Computed values

At the hybrid DFT (HSE06) level, Rb2K2Ag2AsP (P1) (P1 order with 50% unlike pairs) (remark: doubtful: it includes the strain energy of another functional's geometry) shows an energy relative to the Pm order of 0.462 meV/atom.
At the hybrid DFT (HSE06) level, ordered Cs₂PdTe₁.₅Se₀.₅ (C2/m, #12) (Cm order with 0% unlike pairs) shows an energy relative to the Pm order of 2.484 meV/atom.